DFT results

PBEsol run on MgAg2SiS4 [P-42m] finished: low-frequency dielectric constant = 8.4
r2SCAN+rVV10 run on V₂PdS₂Se₄ [C2/m], ultrathin sheet, 1-layer finished: energy of cleavage = 0.42 J/m²
r2SCAN+U run on SnNpLi₂Cl₈ [P-1] finished: Cl 3p PDOS per atom integrated over occupied states = 5.4, occupied Cl 3p band centre relative to the VBM = -2.51 eV
PET-MAD-S 1.6 (machine-learned potential) run on Be2Zn2Se3Te [R3m] finished: atomic volume = 21.3 Å3/atom